Simulation summary

According to r2SCAN+rVV10, TeO2 in Pbca has a monolayer thickness excluding van der Waals radii of 3.97 Å, a bulk interlayer spacing of 6.08 Å and a shortest distance between atoms in adjacent layers of 3.12 Å.
At the r2SCAN+rVV10 level, Ta2PdTe7 in C2/m shows a monolayer thickness excluding van der Waals radii of 6.53 Å, a bulk interlayer spacing of 7.27 Å and a shortest distance between atoms in adjacent layers of 3.66 Å.
According to r2SCAN+rVV10, C$_{4}$H$_{6}$O$_{6}$Zn in P2$_{1}$/c, no. 14 has a monolayer thickness excluding van der Waals radii of 4.25 Å, a bulk interlayer spacing of 5.08 Å and a shortest distance between atoms in adjacent layers of 1.61 Å.
At the r2SCAN+rVV10 level, VTeS in C2/m, no. 12 shows a monolayer thickness excluding van der Waals radii of 3.27 Å, a bulk interlayer spacing of 6.16 Å and a shortest distance between atoms in adjacent layers of 3.69 Å.
According to r2SCAN+rVV10, SrIn(BF$_{4}$)F$_{2}$ in P1, no. 1 has a monolayer thickness excluding van der Waals radii of 4.60 Å, a bulk interlayer spacing of 6.96 Å and a shortest distance between atoms in adjacent layers of 2.90 Å.
According to r2SCAN+rVV10, CdCl$_{2}$ in P$\bar{3}$m1, no. 164 has a monolayer thickness excluding van der Waals radii of 2.89 Å, a single-layer strain on separation from the parent crystal of -0.2 %, a bulk interlayer spacing of 5.83 Å and a shortest distance between atoms in adjacent layers of 3.69 Å.
At the r2SCAN+rVV10 level, HfTe$_{5}$ in Cm, no. 8 shows a monolayer thickness excluding van der Waals radii of 4.02 Å, a bulk interlayer spacing of 7.06 Å and a shortest distance between atoms in adjacent layers of 4.02 Å.
At the r2SCAN+rVV10 level, In2SiF6 in Fmmm shows a monolayer thickness excluding van der Waals radii of 4.17 Å, a bulk interlayer spacing of 6.64 Å and a shortest distance between atoms in adjacent layers of 3.53 Å.
According to r2SCAN+rVV10, LaBi$_{3}$O$_{4}$I$_{4}$ in Amm2, no. 38 has a monolayer thickness excluding van der Waals radii of 6.18 Å, a single-layer strain on separation from the parent crystal of -0.2 %, a bulk interlayer spacing of 9.24 Å and a shortest distance between atoms in adjacent layers of 4.20 Å.
According to r2SCAN+U+rVV10, VF$_{4}$ in I4/mmm, no. 139 has a monolayer thickness excluding van der Waals radii of 3.45 Å, a single-layer strain on separation from the parent crystal of 0.0 %, a bulk interlayer spacing of 3.98 Å and a shortest distance between atoms in adjacent layers of 2.76 Å.